Q: What does DD-RSH-CAM with spin-orbit coupling give for AlAs2O6 in P63?
A: The theoretical excess of the least direct gap over the band gap by DD-RSH-CAM is 0.04 eV.

Q: What does DD-RSH-CAM with spin-orbit coupling give for NbO2F in R3?
A: The theoretical excess of the least direct gap over the band gap by DD-RSH-CAM is 0.00 eV.

Q: What does DD-RSH-CAM with spin-orbit coupling give for YBiO3 in R3c?
A: The theoretical excess of the least direct gap over the band gap by DD-RSH-CAM is 0.11 eV.

Task: estimate the DD-RSH-CAM with spin-orbit coupling result for Zr3SnO8 in P-43m.
Answer: theoretical excess of the least direct gap over the band gap by DD-RSH-CAM 0.04 eV